{"formula": "wurtzite AlN", "case": "complex of substitutional Mg on the Al site and substitutional Ga on the Al site", "xc": "r2SCAN", "E_rel (lowest found at r = 4.37 Å, q = -1, zero at the nearest pair) [eV]": -0.04}